Computed values

Boltzmann equation in r²SCAN+U gives BaSr2Y2Cu2PtO10 in C2/m, #12 (temperature: 300, grain: 50) (remark: without scattering by spins) an average lattice thermal conductivity at room temperature from the Boltzmann transport equation with r2SCAN+U of 1.57 W/mK, a lowest directional κ_L at room temperature (r2SCAN+U, phonon BTE) of 1.29 W/mK, a lattice thermal conductivity anisotropy κ_max/κ_min at room temperature (r2SCAN+U, BTE) of 1.33 and an average lattice thermal conductivity at room temperature for a grain size of 50 nm (r2SCAN+U) of 1.4 W/mK.
Boltzmann equation in r²SCAN+U predicts that TiW3O8 in Pm (temperature: 300, grain: 50) has an average lattice thermal conductivity at room temperature from the Boltzmann transport equation with r2SCAN+U of 8.78 W/mK, a lowest directional κ_L at room temperature (r2SCAN+U, phonon BTE) of 7.00 W/mK, a lattice thermal conductivity anisotropy κ_max/κ_min at room temperature (r2SCAN+U, BTE) of 1.41, an average frequency-normalised phonon broadening at room temperature from r2SCAN+U Boltzmann transport calculations of 1.23 %, a coherence fraction κ_C/κ_L at room temperature (r2SCAN+U, BTE) of 4.65 % and an average lattice thermal conductivity at room temperature for a grain size of 50 nm (r2SCAN+U) of 3.5 W/mK.